At the r2SCAN+rVV10 level, PtIrSr6 (Amm2) (remark: metallic, and in good metals electrons carry most of the heat) shows a Pugh's ratio B/G of 1.79, a compressional wave velocity of 2.80 km/s, a v_t of 1.58 km/s, a Debye-averaged speed of sound of 1.76 km/s, a Θ_D of 158 K and a minimum lattice contribution to the thermal conductivity of 0.30 W m⁻¹ K⁻¹.

According to r2SCAN+rVV10 with HSE06 band edges, Si on Al's site in AgAlTe2 (I-42d) (remark: further charges may be stable) has a trap level E_t − E_v (1+/1−) of 1.35 eV and a trap depth E_c − E_t (1+/1−) of 0.77 eV.

According to r2SCAN, TaKF6 (Fm-3m) has a ΔE_hull of 13 meV per atom, a cohesive energy (E_coh) of 5.26 eV per atom, a mass per unit volume of 2.94 g/cm3 and an E_form (SOC) of -3.498 eV per atom.

According to r2SCAN, a small hole polaron in LaSiBO5 (P31) has a trapping energy E_trap of 0.99 eV, an energy level above the valence band maximum of 2.42 eV and a lattice distortion energy of 1.43 eV.